Computed values

Crystal & Symmetry & Functional & Result \\
\hline
Sr₃MgAl₈ & R3m & r²SCAN & distance to the convex hull 73 meV/atom; cohesive energy of the solid 3.18 eV atom⁻¹; electronic density of states at the Fermi level N(EF) 0.48 per eV per atom; band value of the electronic specific heat coefficient 13.4 mJ/(mol K²); density 3.11 g cm⁻³ \\
CaCoSn & P4/nmm & r2SCAN+rVV10 & distance to the convex hull 180 meV/atom; cohesive energy of the solid 3.89 eV atom⁻¹; electronic density of states at the Fermi level N(EF) 0.41 per eV per atom; band value of the electronic specific heat coefficient 2.88 mJ/(mol K²); density 5.30 g cm⁻³; heat of formation with spin-orbit effects included -0.335 eV atom⁻¹ \\